Computed values

formula & symmetry & method & result \\
\hline
WHfSeTe3 & No. 6 & r2SCAN+rVV10 & cell volume 158.6 Å³; number of formula units Z 1 \\
ScYO3 & No. 74 & SevenNet-0+D3(BJ) (machine-learned potential) & volume of the unit cell (20 atoms) 252.1 Å³; volume per atom 12.60 Å³ \\
Y4Pd12P & Im-3m & r²SCAN & conventional cell volume 583.8 Å³; number of atoms in the cell 34 \\
TiSn2TaSe3S5 & Pm & rev-vdW-DF2 & unit cell volume (Z = 1) 276.1 Å³ \\
AgK2SbO4 & No. 82 & DFT-LDA & conventional cell volume (Z = 2) 273.0 Å³ \\
CuMnBaAsTe & No. 129 & r²SCAN & unit cell volume 246.4 Å³; number of formula units Z 2 \\
Sc2ZnSSe3 & No. 1 & GGA-PBEsol & unit cell volume (Z = 1) 183.1 Å³; volume per atom 26.15 Å³ \\
GaYI & No. 164 & r2SCAN+D3(BJ) & unit cell volume (Z = 2) 171.5 Å³ \\
AlGaIn6N8 & No. 156 & GFN1-xTB (tight binding) & unit-cell volume 255.9 Å³; number of formula units Z 1 \\
Nb3O7F & No. 65 & GGA-PBE & conventional cell volume 270.7 Å³; number of formula units Z 2 \\
PbRaSO6 & No. 149 & HISS+SOC & conventional cell volume 132.7 Å³; number of formula units Z 1 \\
CsMgP & P4/nmm & r2SCAN+rVV10 & volume of the unit cell 170.4 Å³; number of atoms in the cell 6 \\